Within BLYP, Hg$_{3}$SSe$_{2}$ (space group Cmc2$_{1}$) is found to have a volume of the unit cell of 771.0 Å³ and a number of formula units Z of 4. ZrSnTe10 (space group Amm2) was studied in rev-vdW-DF2, where its volume of the unit cell (24 atoms) equals 823.2 Å³.